## amorphous La55Si36Ti9 oxide
r2SCAN meta-GGA results
remark: a learned potential made the glass
energy of formation per atom: -3.438 eV/atom

## amorphous SiO₂–Ta₂O₅ (72.6 mol% SiO₂, 27.4 mol% Ta₂O₅)
r2SCAN meta-GGA results
remark: a learned potential made the glass
energy of formation per atom: -2.926 eV/atom

## amorphous Si₀.₆₆Al₀.₃₄O₁.₀₇N₀.₅
r2SCAN meta-GGA results
remark: a learned potential made the glass
energy of formation per atom: -2.296 eV/atom